Calculated properties

Formula	Symmetry	Method	Result
diamond-cubic Ge	Fd-3m	DFT (LDA)	volume of the conventional unit cell (8 atoms) 174.7 Å³
Sc5Bi4Te	I4/mmm	DFT (r2SCAN)	unit cell volume 537.2 Å³; number of atoms in the cell 20
TiAlCo4	F-43m	DFT-PBEsol	unit-cell volume (24 atoms) 277.8 Å³
Pb3HfTi2O9	Cmmm	DFT (r2SCAN)	volume of the unit cell 386.4 Å³; number of atoms in the cell 30
Y5Pd2Te2	Cmce	r²SCAN+rVV10	unit cell volume (36 atoms) 940.7 Å³; volume per atom 26.13 Å³
Ti6CuTe2	P-62m	HISS	unit cell volume 155.1 Å³; number of atoms in the cell 9
ZB gallium arsenide	-	DFT-PBEsol	unit cell volume (Z = 4) 181.6 Å³
lutetium iodide	P63/m	CHGNet 0.3.0+D3(BJ) (machine-learned potential)	unit cell volume (Z = 2) 364.3 Å³